Computed values

According to GGA-PBE, NbTaC2 (R-3m) has a cell volume (hexagonal axes) of 134.6 Å³ and a number of atoms in the cell of 12.

According to GGA-PBE, ErCr2Fe10 (Immm) has a unit cell volume of 325.8 Å³, a number of atoms in the cell of 26 and a volume per atom of 12.53 Å³.

According to PET-OMAD-S (machine-learned potential), HfTa7N8 (Cmmm) has a cell volume V (Z = 2) of 337.8 Å³.

At the SG4 level, YBiSb4O8BrCl (I4mm) shows a cell volume (32 atoms) of 504.7 Å³ and a volume per atom of 15.77 Å³.